We ran r2SCAN+rVV10 on BST50(100) [perovskite (110)] covered by cubic lanthanum oxide (110) and found that its ideal work of separation (W<sub>sep</sub>) is 1.29 J/m2, its shortest film–substrate distance is 1.87 Å and its potential step due to the interface dipole is -2.04 eV.

We ran r2SCAN+rVV10 on P-3m1 CaMg2As2(0001) on P-3m1 MgI2(0001) and found that its ideal work of separation (W<sub>sep</sub>) is 0.266 J/m2, its shortest film–substrate distance is 3.18 Å and its potential step due to the interface dipole is 0.696 eV.

When barium hexafluorostannate (11-20) covered by Nb<sub>2</sub>B<sub>3</sub>(010) is calculated with r2SCAN+rVV10 (remark: this method failed a lab check: work of separation), the ideal work of separation (W<sub>sep</sub>) is 2.43 J/m2.

When aluminum phosphide (110) covered by Nb<sub>2</sub>B<sub>3</sub>(010) is calculated with r2SCAN+rVV10 (remark: this method failed a lab check: work of separation), the ideal work of separation (W<sub>sep</sub>) is 2.79 J/m2.

We ran r2SCAN+rVV10 on triclinic HZO(001) [baddeleyite (001)] covered by TmAu(110) (remark: this method failed a lab check: work of separation) and found that its ideal work of separation (W<sub>sep</sub>) is 2.09 J/m2.

When R-3m Ba3P2O8(0001) on R-3m Ba3As2O8(0001) is calculated with r2SCAN+rVV10, the ideal work of separation (W<sub>sep</sub>) is 1.24 J/m2, the shortest film–substrate distance is 2.82 Å and the potential step due to the interface dipole is -0.0707 eV.

We ran r2SCAN+rVV10 on Cmc21 Ge2ON2(110) on R-3m AgScO2(0001) and found that its ideal work of separation (W<sub>sep</sub>) is 1.31 J/m2, its shortest film–substrate distance is 1.79 Å and its potential step due to the interface dipole is 1.77 eV.

We ran r2SCAN+rVV10 on tantalum(V) nitride (110) covered by 4H silicon carbide (11-20) and found that its ideal work of separation (W<sub>sep</sub>) is 2.23 J/m2, its shortest film–substrate distance is 1.77 Å and its potential step due to the interface dipole is 1.23 eV.

We ran r2SCAN+rVV10 on tin disulfide (0001) covered by tungsten disulfide (0001) and found that its ideal work of separation (W<sub>sep</sub>) is 0.267 J/m2, its shortest film–substrate distance is 3.41 Å and its potential step due to the interface dipole is -0.0297 eV.

When K<sub>3</sub>OI(100) covered by gold(111) is calculated with r2SCAN+rVV10 (remark: this method failed a lab check: work of separation), the ideal work of separation (W<sub>sep</sub>) is 0.929 J/m2.

When titanium disilicide (111) [Fddd] covered by lanthanum dihydride (110), lattice match 2 is calculated with r2SCAN+rVV10, the ideal work of separation (W<sub>sep</sub>) is 1.63 J/m2, the shortest film–substrate distance is 1.64 Å and the contact potential is -2.80 eV.

We ran r2SCAN+rVV10 on LaSb<sub>5</sub>O<sub>12</sub>(10-14) covered by strontium fluoride (110) and found that its ideal work of separation (W<sub>sep</sub>) is 0.845 J/m2, its shortest film–substrate distance is 2.02 Å and its potential step due to the interface dipole is -1.69 eV.

When Bi<sub>2</sub>GeO<sub>5</sub>(100) covered by La<sub>3</sub>TaO<sub>7</sub>(100) is calculated with r2SCAN+rVV10, the ideal work of separation (W<sub>sep</sub>) is 1.39 J/m2, the shortest film–substrate distance is 2.06 Å and the potential step due to the interface dipole is -3.15 eV.

When copper indium diselenide (110) covered by vanadium(110) is calculated with r2SCAN+rVV10 (remark: this method failed a lab check: work of separation), the ideal work of separation (W<sub>sep</sub>) is 2.75 J/m2.

When copper(111)/Sn-terminated 211 MAX-type titanium tin carbide (0001) is calculated with r2SCAN+rVV10, the separation work is 2.49 J/m2, the work of adhesion W<sub>ad</sub> (at most 2γ_metal) is 2.49 J/m2, the contact angle (CA) is 70.1 ° and the interface spacing is 2.32 Å.

When P4/mmm TiAlN2(001) [rock salt (100)] on P41212 TeO2(101) is calculated with r2SCAN+rVV10 (remark: this method failed a lab check: work of separation), the ideal work of separation (W<sub>sep</sub>) is 2.15 J/m2.

We ran r2SCAN+rVV10 on RbTbS<sub>2</sub>(10-11) covered by AgCu<sub>2</sub>PS<sub>4</sub>(110) and found that its ideal work of separation (W<sub>sep</sub>) is 0.382 J/m2, its shortest film–substrate distance is 2.28 Å and its potential step due to the interface dipole is 1.21 eV.

When tin monoxide (001) covered by hexagonal niobium nitride (10-11) is calculated with r2SCAN+rVV10 (remark: this method failed a lab check: work of separation), the ideal work of separation (W<sub>sep</sub>) is 1.56 J/m2.

When tungsten diselenide (0001) covered by tantalum(V) nitride (110) is calculated with r2SCAN+rVV10, the ideal work of separation (W<sub>sep</sub>) is 0.50 J/m2, the shortest film–substrate distance is 2.89 Å and the potential step due to the interface dipole is 0.59 eV.

We ran r2SCAN+rVV10 on silicon(110) covered by lanthanum chromite (001) and found that its ideal work of separation (W<sub>sep</sub>) is 2.09 J/m2, its shortest film–substrate distance is 1.72 Å and its potential step due to the interface dipole is -1.38 eV.

We ran r2SCAN+rVV10 on dimolybdenum boride (001) covered by CuAl(001) and found that its ideal work of separation (W<sub>sep</sub>) is 4.27 J/m2, its shortest film–substrate distance is 2.50 Å and its contact potential is -1.06 eV.

When a bilayer of Ni<sub>2</sub>SbTe<sub>2</sub> is calculated with r2SCAN+rVV10 (remark: this method failed a lab check: work of separation), the work of adhesion (W<sub>ad</sub>) is 0.428 J/m2.

When zinc gallium selenide (100) covered by Ga<sub>2</sub>AsP(001) [zincblende (100)] is calculated with r2SCAN+rVV10, the ideal work of separation (W<sub>sep</sub>) is 0.67 J/m2, the shortest film–substrate distance is 2.51 Å and the potential step due to the interface dipole is -0.34 eV.

When scandium arsenide (100) covered by cobalt disilicide (111) is calculated with r2SCAN+rVV10, the ideal work of separation (W<sub>sep</sub>) is 1.42 J/m2, the shortest film–substrate distance is 2.39 Å and the contact potential is 0.855 eV.